crystal, space group, case, method, remark, result
Ra2AcIrO6, "R-3, no. 148", -, HSE06, -, calculated E_g 1.2 eV
non-crystalline NiWB (atomic ratio Ni:W:B = 50:15:35), -, -, r2SCAN, a learned potential made the glass, harmonic c_V at 500 K 0.378 J/g·K; harmonic c_V at 600 K 0.387 J/g·K
PbZnO2, "Pmn2_1, no. 31", -, r2SCAN with spin–orbit coupling, -, spin-splitting energy ΔE (VB) 2 meV; magnitude of the conduction-band spin splitting 230 meV; conduction band spin splitting parameter α_c 3.1 eV Å
HfZrAuN, "Cmcm, no. 63", -, r2SCAN, -, modulus of rigidity 90.0 GPa; Young's modulus 233 GPa; Poisson's ratio σ 0.29; density ρ 12.7 g/cm^3; inverse volume compressibility 186 GPa; Ranganathan–Ostoja-Starzewski anisotropy index 0.59
ScCrSbO6, "Cc, no. 9", -, r2SCAN+U, -, cell volume per atom 11 Å³/atom
TiNbVIr, "F-43m, no. 216", -, r2SCAN, -, absorptive part of the interband relative permittivity at 3 eV 17; absorptive part of the interband relative permittivity at 5 eV 15
RbTlCaI4, "I4mm, no. 107", -, r2SCAN+rVV10, -, average QTAIM atomic volume of Rb 32.3 Å³; average QTAIM atomic volume of Tl 38.8 Å³; average QTAIM atomic volume of Ca 13.7 Å³; average QTAIM atomic volume of I 55.5 Å³
NiTeO3, Pnma, -, HSE06, -, calculated minimum vertical gap between the valence and conduction bands 3.82 eV; calculated band gap with SOC 3.78 eV
MgNiIn, "I4mm, no. 107", -, r2SCAN, -, formation enthalpy -0.1 eV atom⁻¹
defect chalcopyrite cadmium indium telluride, -, free carriers (electrons), HSE06 with spin–orbit coupling, -, maximum power factor per unit relaxation time (PF/τ) for Seebeck magnitudes ≥ 100 μV/K at 300 K 1.4 ×10¹⁰ W/(m K² s); maximum power factor per unit relaxation time (PF/τ) for Seebeck magnitudes ≥ 100 μV/K at 600 K 17 ×10¹⁰ W/(m K² s)
HfPdSi, "Pnma, no. 62", -, HSE06 with spin–orbit coupling, -, Seebeck tensor component S_aa at 300 K without doping 22 μV K⁻¹; Seebeck tensor component S_aa at 600 K without doping 38 μV K⁻¹; Seebeck tensor component S_aa at 900 K without doping 37 μV K⁻¹; intrinsic S_bb(300 K) -16 μV K⁻¹; intrinsic S_bb(600 K) -28 μV K⁻¹; intrinsic S_bb(900 K) -30 μV K⁻¹
Mg2Pd2Si, "C2/c, no. 15", -, r2SCAN, -, worst-axis resistivity scaling figure of merit ρ_0 × λ 26.5 ×10⁻¹⁶ Ω m²